First-principles data

Compound & Symmetry & Case & Theory & Remark & Result \\
\hline
Ag2FeTeO6 & P21/c & - & r²SCAN+U & - & calculated band gap E$_g$ 0.00 eV \\
TiNiAuZn & F-43m & - & DFT-r2SCAN & - & real part ε$_1$ of the complex permittivity for 633 nm light 3.3; ε$_2$ at 633 nm 21 \\
cubic RaTaO$_3$(110) surface & Pm$\bar{3}$m, cubic & - & r²SCAN+rVV10 & - & work function Φ 2.86 eV \\
hexagonal ZrRh$_6$Ge$_3$P & P$\bar{6}$m2, hexagonal & - & the RPA on formation and cohesion (on r²SCAN's orbitals) & - & cohesive energy in the random-phase approximation 5.68 eV atom⁻¹ \\
cubic Sr$_4$Bi$_6$O$_{19}$ & I23, cubic & - & DFT-r2SCAN & - & strongest infrared line wavenumber 460 cm-1; absolute infrared intensity of the most intense band 5122 km/mol; infrared intensity sum 19912 km/mol; wavenumber of the highest-lying longitudinal polar phonon 653 cm-1 \\
amorphous Al-O-N (42.9 at.% O and 14.3 at.% N, balance Al) & - & La-on-Al substitution (LaAl) & DFT-HSE06 & this method missed its lab check in oxides; a learned potential made the glass; only 3 of 6 sites gave a value & site-to-site standard deviation of the vertical transition level (+1 → 0) relative to the valence band maximum 0.56 eV \\
monoclinic bismuth disulfide & P2$_1$, monoclinic & - & HSE06 + spin-orbit coupling & - & Seebeck coefficient S (undoped, DOS scattering, 600 K) -753 μV/K; Seebeck coefficient S (undoped, DOS scattering, 900 K) -516 μV/K \\
SnNbS2 & P63/mmc & - & DFT-r2SCAN & - & √⟨u²⟩ per Cartesian component for Sn at 298 K 0.142 Å; √⟨u²⟩ per Cartesian component for Nb at 298 K 0.069 Å; √⟨u²⟩ per Cartesian component for S at 298 K 0.078 Å \\